Crystal & Space group & Method & Total spin magnetisation (μ₀M_spin) [T] \\
\hline
Mn$_{2}$Co$_{5}$GeB$_{2}$ & P4/mbm, tetragonal & r2SCAN + spin-orbit coupling & 1.15 \\
Y$_{3}$Co$_{2}$Pt & P4/mmm, tetragonal & r2SCAN + spin-orbit coupling & 0.11 \\
VNi2Pt5 & Pbam & r2SCAN + spin-orbit coupling & 0.09 \\
SrCoNi & Imma & r2SCAN + spin-orbit coupling & 0.38 \\
Na$_{4}$VSe$_{4}$ & P4$_{2}$/nmc, tetragonal & r2SCAN + spin-orbit coupling & 0.05 \\
Ni$_{14}$CuZn & Amm2, orthorhombic & r2SCAN + spin-orbit coupling & 0.64 \\
CaMn$_{2}$ZrO$_{6}$ & R3, rhombohedral & r2SCAN + spin-orbit coupling & 0.80 \\
TiCoNi2 & Amm2 & r2SCAN + spin-orbit coupling & 0.23 \\
MnFe$_{5}$ & Amm2, orthorhombic & r2SCAN + spin-orbit coupling & 2.74 \\
CoNi$_{5}$Rh$_{2}$ & Pbam, orthorhombic & r2SCAN + spin-orbit coupling & 1.01 \\
Ta$_{2}$MoCo & P4/mmm, tetragonal & r2SCAN + spin-orbit coupling & 0.23 \\
NaBaCrF6 & P312 & r2SCAN + spin-orbit coupling & 0.24 \\
Fe2MnGa & P4/mmm & r2SCAN + spin-orbit coupling & 1.87 \\
YFe$_{5}$Ga$_{7}$ & Imm2, orthorhombic & r2SCAN + spin-orbit coupling & 0.72 \\
TaFe$_{4}$Pt & F-43m, cubic & r2SCAN + spin-orbit coupling & 1.37 \\
YFe$_{2}$Ge$_{2}$ & I4/mmm, tetragonal & r2SCAN + spin-orbit coupling & 0.74 \\
V$_{3}$Cr$_{2}$Au & P4/mmm, tetragonal & r2SCAN + spin-orbit coupling & 0.23 \\
NaZnF$_{4}$ & P2$_{1}$/c, monoclinic & r2SCAN + spin-orbit coupling & 0.15 \\
ZrVO$_{4}$ & I4$_{1}$/a, tetragonal & r2SCAN + spin-orbit coupling & 0.18 \\
V$_{2}$FeCo$_{9}$ & P4/mmm, tetragonal & r2SCAN + spin-orbit coupling & 1.10 \\
Cr6MnFe & P4/mmm & r2SCAN + spin-orbit coupling & 0.12 \\
ScCoAs$_{2}$ & P4/nmm, tetragonal & r2SCAN + spin-orbit coupling & 0.11 \\
Fr$_{2}$NaGdBr$_{6}$ & Fm-3m, cubic & r2SCAN + spin-orbit coupling & 0.23 \\
Ir$_{2}$CoSi & Cmcm, orthorhombic & r2SCAN + spin-orbit coupling & 0.52 \\